Simulation summary

Within HSE06, Sr on Hf's site next to a vacancy of O in HfZrO4 (Pc) (an ordered alloy) (remark: the host may rearrange around Sr_Hf–v_O(+2)) is found to have a metastable transition level above valence band (+2/+1) of 1.01 eV and a metastable transition level below conduction band (+2/+1) of 4.57 eV.
C on Al's site next to a vacancy of O in α-Al2O3 (R-3c) was studied in HSE06 (remark: C_Al–v_O(+3) may not be converged; C_Al–v_O can rearrange into a lower defect), where its metastable transition level above valence band (+3/+2) equals 3.55 eV and its metastable transition level below conduction band (+3/+2) equals 4.55 eV.
The N-Si pair (NO–SiHf) in m-hafnium oxide was studied in r2SCAN, where its metastable transition level above valence band (+2/+1) equals 1.37 eV, its metastable transition level above valence band (+1/0) equals 1.48 eV and its metastable transition level above valence band (0/-1) equals 1.27 eV.
Si on Ga's site next to a vacancy of O in InGaZnO4 (P2/m) (an ordered alloy) was studied in r2SCAN, where its metastable transition level above valence band (+3/+2) equals 1.63 eV and its metastable transition level above valence band (+2/+1) equals 0.78 eV.
The vacancy-H pair (Va_Ca–H_i) in calcium fluoride (Fm-3m, #225) was studied in HSE06 (remark: v_Ca–H_i(-3) may not be converged), where its metastable transition level above valence band (-2/-3) equals 6.72 eV and its metastable transition level below conduction band (-2/-3) equals 2.73 eV.
Within r2SCAN, the As-Ga pair (As_N–Ga_i) in gallium nitride is found to have a metastable transition level above valence band (+3/+2) of 1.55 eV and a metastable transition level above valence band (+2/+1) of 1.24 eV.
Within HSE06, an oxygen divacancy (VO–VO) in rutile tin dioxide is found to have a metastable transition level above valence band (+3/+2) of 0.62 eV and a metastable transition level below conduction band (+3/+2) of 2.22 eV.
Within HSE06, the Al-La pair (AlSi–LaZr) in zirconium silicate (I41/amd, #141) is found to have a metastable transition level above valence band (0/-1) of 0.57 eV and a metastable transition level below conduction band (0/-1) of 5.88 eV.
Within HSE06, the Al-Y pair (AlSi–YHf) in zircon-type hafnium silicate is found to have a metastable transition level above valence band (0/-1) of 0.44 eV and a metastable transition level below conduction band (0/-1) of 6.80 eV.
C on O's site next to Mg on Zr's site in monoclinic ZrO2 (P21/c) was studied in HSE06, where its metastable transition level above valence band (+4/+3) equals 3.22 eV, its metastable transition level below conduction band (+4/+3) equals 1.99 eV, its metastable transition level above valence band (+3/+2) equals 1.96 eV, its metastable transition level below conduction band (+3/+2) equals 3.25 eV, its metastable transition level above valence band (+2/+1) equals 3.59 eV and its metastable transition level below conduction band (+2/+1) equals 1.61 eV.
S replacing O (SO) in zinc oxide was studied in HSE06 (remark: the host may rearrange around S_O(+2)), where its metastable transition level above valence band (+2/+1) equals 0.19 eV and its metastable transition level below conduction band (+2/+1) equals 2.34 eV.
Within HSE06, a cadmium divacancy (VCd–VCd) in cadmium telluride (remark: v_Cd–v_Cd(0) can rearrange into a lower defect; the host may rearrange around v_Cd–v_Cd(0); v_Cd–v_Cd can rearrange into a lower defect) is found to have a metastable transition level above valence band (0/-1) of 1.11 eV and a metastable transition level below conduction band (0/-1) of 0.40 eV.
Within HSE06, a lanthanum–oxygen divacancy (VLa–VO) in hexagonal lanthanum oxide is found to have a metastable transition level above valence band (-3/-4) of 5.27 eV and a metastable transition level below conduction band (-3/-4) of 0.04 eV.
Sn on Ga's site next to Te on As's site in zinc-blende GaAs (F-43m) was studied in r2SCAN, where its metastable transition level above valence band (+2/+1) equals 1.04 eV and its metastable transition level above valence band (+1/0) equals 0.81 eV.
Within HSE06, the P-vacancy pair (PGe–VO) in quartz-type germanium dioxide (remark: P_Ge–v_O(+3) has rearranged away from the named sites; P_Ge–v_O(+3) may not be converged) is found to have a metastable transition level above valence band (+3/+2) of 3.39 eV and a metastable transition level below conduction band (+3/+2) of 2.08 eV.
Within r2SCAN, B on Si's site next to Ge on Si's site in β-Si3N4 (P63/m) (remark: some electrons of B_Si–Ge_Si(-3) may be the host's own) is found to have a metastable transition level above valence band (-2/-3) of 3.66 eV.
Within r2SCAN, C on N's site next to a vacancy of Al in wurtzite AlN (P63mc) (remark: C_N–v_Al(+2) can rearrange into a lower defect; C_N–v_Al(+2) may not be converged; C_N–v_Al can rearrange into a lower defect) is found to have a metastable transition level above valence band (+2/+1) of 2.53 eV.
Within r2SCAN, the Mg-Ga pair (Mg_Ga–Ga_i) in monoclinic gallium oxide is found to have a metastable transition level above valence band (+1/0) of 2.97 eV.
The O-Te pair (OAs–TeAs) in aluminum arsenide was studied in HSE06 (remark: the host may rearrange around O_As–Te_As(0)), where its metastable transition level above valence band (+1/0) equals 0.68 eV and its metastable transition level below conduction band (+1/0) equals 1.42 eV.
Within PBE0, Zn replacing Y (ZnY) in cubic yttrium oxide (Ia-3, #206) is found to have a metastable transition level above valence band (-1/-2) of 5.94 eV.
Within HSE06, the As-C pair (AsSi–CO) in alpha-quartz silica (P3221, #154) (remark: As_Si–C_O can rearrange into a lower defect; the host may rearrange around As_Si–C_O(+2)) is found to have a metastable transition level above valence band (+3/+2) of 0.35 eV and a metastable transition level below conduction band (+3/+2) of 7.43 eV.
A magnesium divacancy (VMg–VMg) in magnesium oxide was studied in HSE06, where its metastable transition level above valence band (-1/-2) equals 0.93 eV and its metastable transition level below conduction band (-1/-2) equals 5.61 eV.